First-principles data

HfMoC [P3m1] was studied in PET-MAD-S 1.6 (machine-learned potential), where its volume of the unit cell (3 atoms) equals 41.73 Å³.

V2MoSe4Te2 [P-6m2] was studied in r2SCAN+rVV10, where its volume of the unit cell (Z = 1) equals 206.6 Å³.

ZrIrCoAl [F-43m] was studied in HSE06, where its volume of the unit cell equals 243.2 Å³ and its number of formula units Z equals 4.

Within PET-MAD-S 1.6 (machine-learned potential), Th2Si [I4/mcm] is found to have a volume of the unit cell (12 atoms) of 316.6 Å³.

Ti6Si2B [P-62m] was studied in r2SCAN, where its volume of the unit cell (9 atoms) equals 131.2 Å³.

Zr4Si2CN [P-3m1] was studied in HSE06, where its volume of the unit cell equals 124.9 Å³, its number of atoms in the cell equals 8 and its volume per atom equals 15.61 Å³.

Within r2SCAN+rVV10, PtSnO4(CO2) [P21] is found to have a volume of the unit cell of 442.4 Å³ and a number of formula units Z of 4.

CuAu2AgSn4 [P2/m] was studied in PBEsol, where its volume of the unit cell (Z = 1) equals 171.4 Å³.

Hf2Zr2Si7P [P-1] was studied in r2SCAN, where its volume of the unit cell (Z = 2) equals 401.3 Å³.

Ge2SSe [R-3m] was studied in r2SCAN, where its volume of the unit cell (hexagonal axes) equals 250.0 Å³ and its number of atoms in the cell equals 12.

SnSiO4 [Pmmm] was studied in PBEsol, where its volume of the unit cell equals 121.8 Å³ and its number of formula units Z equals 2.

Sr2CaMgCd2Sb2As2 [Cm] was studied in r2SCAN, where its volume of the unit cell (20 atoms) equals 559.2 Å³.

TiSi2O6 [C2] was studied in r2SCAN, where its volume of the unit cell (18 atoms) equals 256.5 Å³.

La3Bi13Ti12O48 [P1] was studied in r2SCAN, where its volume of the unit cell (Z = 1) equals 976.6 Å³.

Within HSE06, Sn2Pb3Se2Te3 [R3m] is found to have a volume of the unit cell (hexagonal axes) of 943.8 Å³ and a number of formula units Z of 3.

Within PET-OMAD-S (machine-learned potential), W2Ru [I4/mmm] is found to have a volume of the unit cell of 90.94 Å³ and a number of formula units Z of 2.

Within SevenNet-l3i5 (machine-learned potential), Cs3AgTe [P63/m] is found to have a volume of the unit cell (Z = 2) of 496.9 Å³.

Cu2Se [Pn-3m] was studied in PET-MAD-S 1.6 (machine-learned potential), where its volume of the unit cell equals 139.1 Å³ and its number of atoms in the cell equals 6.

MgHg2S3 [Cc] was studied in HSE06, where its volume of the unit cell (24 atoms) equals 594.8 Å³.

In [I4/mmm] was studied in PET-OMAD-S (machine-learned potential) (remark: doubtful), where its volume of the unit cell (2 atoms) equals 51.19 Å³.

Within r2SCAN, LaRhPdGe2 [P4/nmm] is found to have a volume of the unit cell (Z = 2) of 189.9 Å³.

Within PBEsol, D022 TiAl3 is found to have a volume of the unit cell (8 atoms) of 124.5 Å³.

Within PET-OMat-S (machine-learned potential), Nd2FeRhO6 [P4/mmm] is found to have a volume of the unit cell of 122.2 Å³ and a number of atoms in the cell of 10.

Within RPBE, Cd4SeTe3 [P3m1] is found to have a volume of the unit cell of 293.7 Å³, a number of formula units Z of 1 and a volume per atom of 36.71 Å³.

BaAu2Ni [R-3m] was studied in r2SCAN, where its volume of the unit cell (hexagonal axes) equals 288.9 Å³ and its number of formula units Z equals 3.

Within r2SCAN, ordered Sn0.25Si0.75 [P3m1] is found to have a volume of the unit cell of 93.97 Å³ and a number of atoms in the cell of 4.

H2S [P42nm] was studied in MACE-MPA-0+D3(BJ) (machine-learned potential), where its volume of the unit cell (6 atoms) equals 86.01 Å³.

Ti5Fe2AlC5 [P4/mmm] was studied in r2SCAN, where its volume of the unit cell (13 atoms) equals 141.0 Å³ and its volume per atom equals 10.85 Å³.

Within GAM, YAu3Ge [P4mm] is found to have a volume of the unit cell (5 atoms) of 108.2 Å³ and a volume per atom of 21.63 Å³.

Within r2SCAN, Fe2PdB2 [P4/mbm] (remark: doubtful) is found to have a volume of the unit cell of 97.25 Å³ and a number of atoms in the cell of 10.

Li2TeBr6 [P-31m] was studied in HSE06+D3, where its volume of the unit cell equals 256.5 Å³ and its number of atoms in the cell equals 9.

Within PBEsol, Pd3Al5 [Pmmm] is found to have a volume of the unit cell of 115.9 Å³ and a number of formula units Z of 1.